| Compound | Symmetry | Functional | Remark | Result |
|---|---|---|---|---|
| Pd3Mn7 | C2/m, no. 12 | DFT-PBEsol | doubtful | unit-cell volume (20 atoms) 256.1 Å³ |
| double perovskite Sr2YbNbO6 | - | RPBE | - | unit-cell volume (20 atoms) 291.6 Å³ |
| BiGaO3 | Cm, no. 8 | DFT (LDA) | doubtful | unit-cell volume (10 atoms) 125.3 Å³ |
| mullite-type Bi2Fe2Al2O9 | - | DFT-r2SCAN | - | unit-cell volume 388.5 Å³; number of formula units Z 2 |
| TaAu | P4/nmm, no. 129 | DFT-PBEsol | - | unit-cell volume 68.72 Å³; number of atoms in the cell 4; volume per atom 17.18 Å³ |
| NbO2 | C2/m | r2SCAN+rVV10 | - | unit-cell volume (24 atoms) 275.8 Å³ |
| LiGe3P3 | P4/m, no. 83 | r2SCAN+rVV10 | - | unit-cell volume (28 atoms) 635.6 Å³ |
| Au8CuSn2 | C2/m, no. 12 | DFT-HSE06 | - | unit-cell volume (Z = 2) 413.0 Å³ |
| Pb3SnO4 | Pm | rev-vdW-DF2 | - | unit-cell volume (8 atoms) 153.5 Å³ |
| Mg4ZnO5 | I4/mmm, no. 139 | MACE-MPA-0 (machine-learned potential) | - | unit-cell volume 195.3 Å³; number of formula units Z 2 |
| YTlTe2 | R-3m | DFT (LDA) | - | unit-cell volume (hexagonal axes) 380.5 Å³; number of formula units Z 3 |
| TaNb2Ni2Al7 | Cm, no. 8 | DFT-r2SCAN | - | unit-cell volume (Z = 2) 359.6 Å³ |